DFT results

TlDyTe2 (space group No. 166) by r²SCAN + spin-orbit coupling (remark: The undoped crystal's own electrons and holes change the coefficient by 10 μV/K or more up to 10¹⁸ per cm³ at 900 K, and the second set's often at heavier doping and lower temperature too. Those values hang on the gap, and on giving electrons and holes the same relaxation time. r2SCAN usually makes a gap too narrow. In the DFT code and without spin-orbit coupling, HSE06 gives these bands a gap of 0.95 eV) => intrinsic thermopower at 600 K 191 μV/K, intrinsic thermopower at 900 K 115 μV/K
wurtzite BP by HSE06 + spin-orbit coupling => intrinsic thermopower at 900 K -184 μV/K
β-ZnP2 by r²SCAN + spin-orbit coupling (remark: The undoped crystal's own electrons and holes change the coefficient by 10 μV/K or more up to 10¹⁸ per cm³ at 900 K, and the second set's often at heavier doping and lower temperature too. Those values hang on the gap, and on giving electrons and holes the same relaxation time. r2SCAN usually makes a gap too narrow. HSE06 gives these bands a gap of 1.45 eV) => intrinsic thermopower at 600 K 12 μV/K, intrinsic thermopower at 900 K 7 μV/K
AgCoS2 (space group No. 166) by r²SCAN + spin-orbit coupling (remark: The undoped crystal's own electrons and holes change the coefficient by 10 μV/K or more up to 10¹⁹ per cm³ at 600 K and up to 10²⁰ at 900 K, and the second set's often at heavier doping and lower temperature too. Those values, of which some even have their sign reversed, hang on the gap, and on giving electrons and holes the same relaxation time. r2SCAN usually makes a gap too narrow. HSE06 gives these bands a gap of 1.23 eV) => intrinsic thermopower at 300 K -694 μV/K, intrinsic thermopower at 600 K -402 μV/K, intrinsic thermopower at 900 K -310 μV/K
α-As2Te3 (space group C2/m) by HSE06 + spin-orbit coupling => intrinsic thermopower at 300 K -256 μV/K, intrinsic thermopower at 600 K -189 μV/K, intrinsic thermopower at 900 K -168 μV/K
HgCdS2 (space group Pmn21) by r²SCAN + spin-orbit coupling (remark: The undoped crystal's own electrons and holes change the coefficient by 10 μV/K or more up to 10¹⁸ per cm³ at 600 K and up to 10¹⁹ at 900 K, and the second set's often at heavier doping and lower temperature too. Those values, of which some even have their sign reversed, hang on the gap, and on giving electrons and holes the same relaxation time. r2SCAN usually makes a gap too narrow. HSE06 gives these bands a gap of 1.25 eV) => a-axis Seebeck coefficient αa (undoped, T = 600 K) -410 μV/K, a-axis Seebeck coefficient αa (undoped, T = 900 K) -272 μV/K, b-axis Seebeck coefficient αb (undoped, T = 600 K) -452 μV/K, b-axis Seebeck coefficient αb (undoped, T = 900 K) -300 μV/K, c-axis Seebeck coefficient αc (undoped, T = 600 K) -461 μV/K, c-axis Seebeck coefficient αc (undoped, T = 900 K) -295 μV/K
Ba2Ca2Bi2Se (space group No. 139) by r²SCAN + spin-orbit coupling (remark: The undoped crystal's own electrons and holes change the coefficient by 10 μV/K or more up to 10¹⁸ per cm³ at 600 K and up to 10¹⁹ at 900 K, and the second set's often at heavier doping and lower temperature too. Those values hang on the gap, and on giving electrons and holes the same relaxation time. r2SCAN usually makes a gap too narrow. HSE06 gives these bands a gap of 0.45 eV) => a-axis Seebeck coefficient αa (undoped, T = 300 K) 35 μV/K, a-axis Seebeck coefficient αa (undoped, T = 600 K) -4 μV/K, a-axis Seebeck coefficient αa (undoped, T = 900 K) -13 μV/K, c-axis Seebeck coefficient αc (undoped, T = 600 K) 249 μV/K, c-axis Seebeck coefficient αc (undoped, T = 900 K) 235 μV/K
V2MoO8 (space group No. 35) by r²SCAN + spin-orbit coupling (remark: The undoped crystal's own electrons and holes change the coefficient by 10 μV/K or more up to 10¹⁸ per cm³ at 900 K, and the second set's often at heavier doping and lower temperature too. Those values hang on the gap, and on giving electrons and holes the same relaxation time. r2SCAN usually makes a gap too narrow. HSE06 gives these bands a gap of 2.12 eV) => intrinsic thermopower at 600 K -156 μV/K, intrinsic thermopower at 900 K -81 μV/K
GeSb2Se4 (space group No. 160) by HSE06 + spin-orbit coupling => intrinsic thermopower at 300 K 30 μV/K, intrinsic thermopower at 600 K 32 μV/K, intrinsic thermopower at 900 K 2 μV/K
rock salt SrTe by r²SCAN + spin-orbit coupling => intrinsic thermopower at 900 K -320 μV/K
Zr2Pd2InBi (space group I-42d) by HSE06 + spin-orbit coupling => intrinsic thermopower at 300 K -298 μV/K, intrinsic thermopower at 600 K -185 μV/K, intrinsic thermopower at 900 K -147 μV/K
SrCa2SbN (space group No. 123) by HSE06 + spin-orbit coupling => intrinsic thermopower at 900 K -57 μV/K
Ba5Sn3 (space group I4/mcm) by HSE06 + spin-orbit coupling => a-axis Seebeck coefficient αa (undoped, T = 300 K) 79 μV/K, a-axis Seebeck coefficient αa (undoped, T = 600 K) 73 μV/K, a-axis Seebeck coefficient αa (undoped, T = 900 K) 57 μV/K, c-axis Seebeck coefficient αc (undoped, T = 600 K) -115 μV/K, c-axis Seebeck coefficient αc (undoped, T = 900 K) -137 μV/K
Ag3BiCd2O6 (space group No. 12) by r²SCAN + spin-orbit coupling (remark: The undoped crystal's own electrons and holes change the coefficient by 10 μV/K or more up to 10²¹ per cm³ at 300 K, up to 10²¹ at 600 K and up to 10²¹ at 900 K, and the second set's often at heavier doping and lower temperature too. Those values, of which some even have their sign reversed, hang on the overlap, and on giving electrons and holes the same relaxation time. r2SCAN can close a real gap. HSE06 gives these bands a gap of 0.76 eV) => thermopower S at 300 K (undoped, direction of third-highest electrical conductivity) 7 μV/K, thermopower S at 600 K (undoped, direction of third-highest electrical conductivity) 9 μV/K, thermopower S at 900 K (undoped, direction of third-highest electrical conductivity) 5 μV/K
Zn2Pt3O8 (space group No. 12) by r²SCAN + spin-orbit coupling => intrinsic Seebeck coefficient along the direction of highest electrical conductivity at 900 K -699 μV/K, intrinsic thermopower along the second most conductive direction at 900 K -190 μV/K, thermopower S at 900 K (undoped, direction of third-highest electrical conductivity) -212 μV/K
AsP3 (space group No. 8) by r²SCAN + spin-orbit coupling (remark: The undoped crystal's own electrons and holes change the coefficient by 10 μV/K or more up to 10¹⁹ per cm³ at 300 K, up to 10²⁰ at 600 K and up to 10²⁰ at 900 K, and the second set's often at heavier doping and lower temperature too. Those values, of which some even have their sign reversed, hang on the gap, and on giving electrons and holes the same relaxation time. r2SCAN usually makes a gap too narrow. HSE06 gives these bands a gap of 0.55 eV) => intrinsic thermopower at 300 K -144 μV/K, intrinsic thermopower at 600 K -115 μV/K, intrinsic thermopower at 900 K -106 μV/K